First-principles data

SevenNet-0 (machine-learned potential) predicts that Ag3TeO3F3 (#146) (remark: doubtful: it relaxed to a cell whose proportions differ from the given one's by over 8%) has a unit-cell volume (hexagonal axes) of 464.4 Å³ and a number of atoms in the cell of 30.
r2SCAN+rVV10 predicts that Mo3GaTe3 (#147) has a cell volume (14 atoms) of 337.4 Å³.
DFT-PBE gives SiHfCN (#123) a volume of the unit cell (4 atoms) of 45.27 Å³.
r2SCAN+rVV10 predicts that Ag5AlS4 (I-4) has a unit cell volume of 388.8 Å³ and a number of atoms in the cell of 20.
WC gives molybdenum disilicide (MoSi2) (#225) a unit cell volume of 198.3 Å³ and a number of atoms in the cell of 12.
HSEsol gives Hg8MgSr7S16 (#2) a volume of the unit cell (Z = 1) of 924.8 Å³.
r2SCAN+rVV10 gives MnSb2F12 (P-1) a unit cell volume (15 atoms) of 198.9 Å³.
DFT-PBEsol gives Ni2LaGe2 (#139) a unit cell volume (10 atoms) of 168.8 Å³ and a volume per atom of 16.88 Å³.
MACE-MPA-0+D3(BJ) (machine-learned potential) predicts that Na2TaNbO6 (Fm-3m) has a unit-cell volume of 502.7 Å³ and a number of formula units Z of 4.
DFT-r2SCAN predicts that strontium perrhenate (SrRe2O8) (#14) has a unit cell volume of 806.5 Å³, a number of atoms in the cell of 44 and a volume per atom of 18.33 Å³.
r2SCAN+rVV10 predicts that KHTe2O6F2 (#1) has a cell volume (12 atoms) of 183.1 Å³.
Hartree-Fock gives Al4InP5 (#160) a cell volume V (hexagonal axes) of 668.2 Å³ and a number of formula units Z of 3.